First-principles data

Compound & Space group & Case & Functional & ε$_{∞}$ (AMSET input) \\
\hline
orthorhombic ordered Ga$_{0.2}$Al$_{0.8}$Sb & #44 & - & perturbation theory (r²SCAN) & 10.9 \\
tetragonal ZnSiSb$_{2}$ & #122 & temperature: 600, bands: hse06, carriers: holes, doping: 19 & perturbation theory (r²SCAN) & 14.2 \\
tetragonal CuAuGaAlTe$_{4}$ & #82 & temperature: 900, bands: hse06, carriers: holes, doping: 19 & perturbation theory (r²SCAN) & 11.3 \\
rhombohedral GeSb$_{2}$Te & #160 & temperature: 600, bands: hse06, carriers: electrons, doping: 19 & perturbation theory (r²SCAN) & 22.9 \\
tetragonal GePoO$_{4}$ & #88 & temperature: 900, bands: hse06, carriers: electrons, doping: 19 & perturbation theory (r²SCAN) & 5.6 \\